Simulation summary

compound; symmetry; theory; result
TiSi2(021) (Cmcm) on a cubic SiGe(110) substrate; -; r2SCAN+rVV10; "smallest cross-interface atomic separation 2.30 Å; interfacial dipole 0.25 eV"
monoclinic K2CrH2F8; P2_1/c, monoclinic; r2SCAN+U; "magnetic ordering (Curie) temperature 0.64 K; magnetic ordering temperature in the mean-field approximation 1.3 K; Curie-Weiss temperature θ_CW 1.3 K; magnon energy bandwidth 0.65 meV; D_sw 0.95 meV Å²; exchange stiffness constant A_ex 0.00 pJ/m"